Simulation summary

[GGA-PBEsol] Ce2Pt5RhB2 in I4/mmm: volume of the unit cell (Z = 2) = 320.1 Å³, volume per atom = 16.00 Å³
[r2SCAN+rVV10] TiNF in Pmmn: volume of the unit cell (Z = 2) = 68.16 Å³, volume per atom = 11.36 Å³
[SevenNet-l3i5 (machine-learned potential)] Zn3Au4Ti in Cmmm: volume of the unit cell = 263.4 Å³, number of formula units Z = 2
[r2SCAN+D3(BJ)] CI2Se4 in Pna21 (remark: doubtful: it relaxed to a cell whose proportions differ from the given one's by over 8%): volume of the unit cell = 846.0 Å³, number of atoms in the cell = 28
[HISS] BaSrSnS4 in Ama2: volume of the unit cell = 806.0 Å³, number of atoms in the cell = 28
[DFT-LDA] face-centered cubic Ru: volume of the unit cell (4 atoms) = 52.59 Å³
[GGA-PBEsol] InAgAu2Co in P3m1: volume of the unit cell = 89.66 Å³, number of atoms in the cell = 5
[r2SCAN+SOC] ordered Hf0.25Zr0.75Pd2 in Immm: volume of the unit cell (24 atoms) = 409.8 Å³